Formula & Symmetry & Case & Theory & Remark & Surface ionization energy [eV] \\
\hline
GeSi2 & Pmna & (001) surface, 11.0 Å film, hydrogen-capped & N12 & - & 4.5 \\
(011)-oriented C$_{6}$H$_{12}$N$_{2}$O$_{6}$P$_{2}$Zn$_{2}$ surface & No. 14 & terminated by half a plane of C, with ONH$_{3}$ beneath, from the bulk band edges & HSE & - & 6.4 \\
NaPrTe2 & Fd-3m & (100) surface, ending in NaPrTe2 over NaPrTe2, from the bulk band edges & HSE & 4f levels left out & 5.2 \\
CdGeAsP & I212121 & (110) surface, ending in As over CdGe, from the bulk band edges & HSE & - & 5.3 \\
C20H12Cd3N14S6 & P-1 & (11-1) surface, ending in S over S and HS, from the bulk band edges & HSE & - & 6.9 \\
(101)-oriented BaLa$_{2}$In$_{2}$O$_{7}$ surface & No. 136 & LaO$_{2}$-terminated, with InO beneath, from the bulk band edges & r²SCAN & - & 3.8 \\
Mn(H2PO4)2·2H2O & P21/c & (100) surface, ending in half a plane of O over H, from the bulk band edges & HSE & - & 7.9 \\
BaSiF6 & Fm-3m & (110) surface, 9.0 Å film & HSE & - & 8.8 \\
(001)-oriented YSeO$_{3}$F surface & No. 14 & film 7.0 angstroms in thickness & GGA-PBEsol & - & 6.6 \\
(001)-oriented Ag$_{10}$Si$_{4}$O$_{13}$ surface & No. 2 & - & r²SCAN & - & 5.6 \\
(010)-oriented low-temperature orthorhombic La$_{2}$NiO$_{4}$ surface & - & O-terminated, with La beneath, from the bulk band edges & HSE & - & 4.0 \\
(110)-oriented ordered HgSe$_{0.75}$S$_{0.25}$ surface & No. 31 & - & r²SCAN+rVV10 & - & 5.5 \\